According to r2SCAN+rVV10, the (0001) facet of Mo3Te2Se2S2 (P3m1, No. 156) (outermost layer S, subsurface Mo, S and Te and, on the other side, outermost layer Se, subsurface Mo, Se and Te) has a mean surface energy γ of 0.19 J m⁻², a cleavage energy Ecl of 23.7 meV Å⁻² and a mean surface stress (fxx + fyy)/2 (tension positive) of 0.0 N/m.

According to r2SCAN, the (100) surface of Ca3YV4O12 (Pm) (ending in 2 O over O, CaYV2, O, 2 O, 2 O and O and, on the other side, ending in 2 O over O) has a mean surface energy γ of 1.35 J m⁻² and a mean surface stress (fxx + fyy)/2 (tension positive) of 0.1 N/m.

According to r2SCAN, the (100) surface of Th6Mg23 (Fm-3m) (ending in 4 Mg over 4 Mg and Th and, on the other side, ending in Th4Mg3 over 4 Mg) has a mean surface energy γ of 0.99 J m⁻² and a mean surface stress (fxx + fyy)/2 (tension positive) of 0.8 N/m.

At the r2SCAN level, the (103) surface of Ag4Cu3F10 (I4/mmm) (ending in CuF over F and Ag and, on the other side, ending in F over Ag) shows a mean surface energy γ of 0.44 J m⁻² and a mean surface stress (fxx + fyy)/2 (tension positive) of 0.0 N/m.

At the r2SCAN level, the (110) surface of Ce3AlC (Pm-3m) (ending in CeAlC over 2 Ce and, on the other side, ending in 2 Ce over CeAlC) shows a mean surface energy γ of 1.19 J m⁻² and a mean surface stress (fxx + fyy)/2 (tension positive) of 1.2 N/m.

According to r2SCAN+rVV10, the (0001) facet of 3R-niobium diselenide (R3m, No. 160) (outermost layer Se, subsurface Nb) has a mean surface energy γ of 0.18 J m⁻², a cleavage energy Ecl of 23.0 meV Å⁻² and a mean surface stress (fxx + fyy)/2 (tension positive) of 0.0 N/m.

According to r2SCAN, the (101) facet of Ti3B4 (Immm, No. 71) (outermost layer half a plane of B, subsurface Ti and B and, on the other side, outermost layer half a plane of B, subsurface Ti) has a mean surface energy γ of 3.80 J m⁻² and a mean surface stress (fxx + fyy)/2 (tension positive) of 2.8 N/m.

At the r2SCAN level, the (20-1) surface of ScZr5N4 (C2/m) (ending in Zr over Zr and 2 N and, on the other side, ending in Zr over 2 N, Zr and Sc) shows a mean surface energy γ of 2.45 J m⁻² and a mean surface stress (fxx + fyy)/2 (tension positive) of 1.3 N/m.